First-principles data

[PBEsol] Co4Mn3Fe [Im-3m] (remark: another spin order may be lower): M_tot per f.u. = 16.84 Bohr magnetons
[r2SCAN+rVV10] kieserite-type CoSeO4·H2O: net moment per formula unit = 0.00 μB
[r2SCAN] Co2NiCu6 [P-3m1] (remark: the magnetic order is undecided): total spin moment = 0.00 μB per formula unit
[r2SCAN] V4Cr2Tc3 [P-3m1]: total magnetic moment = 0.00 μB per formula unit